DFT results

ZrVO4 [I41/a]
functional: r2SCAN+U
magnetization M: 0.17 μB per atom

ZrP₂O₆F₂ [P3̄m1, No. 164]
functional: HSE06+D3
magnetization M: 0.00 μB per atom

RuMnRbCl₆ [P312, No. 149]
functional: r2SCAN+U+rVV10
magnetization M: 0.44 μB per atom

CsCl-type AlSc
functional: DFT (PBEsol)
magnetization M: 0.00 μB per atom

ZnPd₇Sm₈Sb₁₆ [I4̄m2, No. 119]
functional: r2SCAN meta-GGA
remark: 4f moments left out
magnetization M: 0.00 μB per atom

CoFeTiGe [F4̄3m, No. 216]
functional: r2SCAN+rVV10
magnetization M: 0.25 μB per atom

SnPd₃Cs₂Se₆ [R3̄m, No. 166]
functional: r2SCAN+rVV10
magnetization M: 0.00 μB per atom

ordered CuGa₀.₅Al₁.₅ [P4̄m2, No. 115]
functional: r2SCAN meta-GGA
magnetization M: 0.00 μB per atom

AgBaNa [Cmcm, No. 63]
functional: r2SCAN meta-GGA
magnetization M: 0.00 μB per atom

CuPt₃Co₃ [Cm, No. 8]
functional: HSE06 hybrid DFT
magnetization M: 1.01 μB per atom

BeZn₂MgO₄ [I4̄2m, No. 121]
functional: r2SCAN meta-GGA
magnetization M: 0.00 μB per atom

Ga₄Co₄Sr₃ [I4̄3m, No. 217]
functional: r2SCAN meta-GGA
magnetization M: 0.00 μB per atom